Calculated properties

## Ti3Mo [Fm-3m]
r2SCAN results
mass density: 6.01 g/cm³
decomposition energy (negative if stable): 57 meV per atom
cohesive energy of the solid: 4.93 eV atom⁻¹
total DOS at the Fermi energy: 1.28 per eV per atom

## Gd7Sc8RuO16 (gadolinium scandium ruthenium oxide) [Pm]
r2SCAN results
mass density: 5.43 g/cm³
decomposition energy (negative if stable): 362 meV per atom
cohesive energy of the solid: 6.36 eV atom⁻¹
total DOS at the Fermi energy: 0.09 per eV per atom

## SrCr2O4 (strontium chromium oxide) [Pmmn]
r2SCAN+U results
mass density: 4.83 g/cm³
decomposition energy (negative if stable): -82 meV per atom

## HfNb2O5 (hafnium niobium oxide) [P-1]
r2SCAN results
mass density: 6.64 g/cm³
decomposition energy (negative if stable): 58 meV per atom
cohesive energy of the solid: 7.17 eV atom⁻¹